At the hybrid DFT (HSE06) level, a vacancy–C defect pair (Va_O–C_O) in monoclinic zirconium dioxide (remark: C_O–v_O(+8) is lower with its parts further apart; the host may rearrange around C_O–v_O(+8); C_O–v_O(+8) may not be converged; C_O(+6) may not be converged) shows a binding energy (positive if they attract) (C_O(+6) + v_O(+2) → C_O–v_O(+8)) of -2.09 eV.
At the DFT (r2SCAN) level, a vacancy–F defect pair (Va_Hf–F_O) in baddeleyite-type hafnia (remark: the host may rearrange around F_O–v_Hf(-1); the host may rearrange around v_Hf(-2)) shows a binding energy (positive if they attract) (F_O(+1) + v_Hf(-2) → F_O–v_Hf(-1)) of 1.34 eV.
According to DFT (r2SCAN), a Ti–C defect pair (Ti_Al–C_Al) in α-aluminum oxide (remark: C_Al–Ti_Al(0) has rearranged away from the named sites) has a binding energy (positive if they attract) (C_Al(0) + Ti_Al(0) → C_Al–Ti_Al(0)) of 1.59 eV.
According to hybrid DFT (HSE06), C on N's site next to interstitial O in β-Si3N4 (P63/m) (remark: the host may rearrange around C_N–O_i(-3); the host may rearrange around O_i(-2)) has a binding energy (positive if they attract) (C_N(-1) + O_i(-2) → C_N–O_i(-3)) of -0.78 eV.
At the hybrid DFT (HSE06) level, a vacancy–P defect pair (Va_S–P_S) in 2H-molybdenum disulphide shows a binding energy (positive if they attract) (Fermi level at the valence band's top) of 0.18 eV, a binding energy (positive if they attract) (Fermi level at mid-gap) of 0.05 eV and a binding energy (positive if they attract) (between neutral defects) of 0.18 eV.
According to PBE0, a S–C defect pair (S_O–C_O) in α-quartz silicon dioxide (P3221, No. 154) has a binding energy (positive if they attract) (C_O(+1) + S_O(0) → C_O–S_O(+1)) of 2.57 eV and a binding energy (positive if they attract) (C_O(0) + S_O(0) → C_O–S_O(0)) of 0.67 eV.
According to hybrid DFT (HSE06), a N–Mg defect pair (N_O–Mg_Zn) in IGZO (P2/m, No. 10) (atomically ordered alloy) has a binding energy (positive if they attract) (Fermi level at mid-gap) of -0.16 eV, a binding energy (positive if they attract) (Fermi level at the conduction band's bottom) of -0.08 eV and a binding energy (positive if they attract) (between neutral defects) of -0.16 eV.
According to hybrid DFT (HSE06), Ca on Ga's site next to a vacancy of Ga in beta-Ga2O3 (C2/m) (remark: Ca_Ga–v_Ga(-3) may not be converged; Ca_Ga–v_Ga can rearrange into a lower defect; the host may rearrange around v_Ga(-2); v_Ga can rearrange into a lower defect) has a binding energy (positive if they attract) (Ca_Ga(-1) + v_Ga(-2) → Ca_Ga–v_Ga(-3)) of -0.19 eV.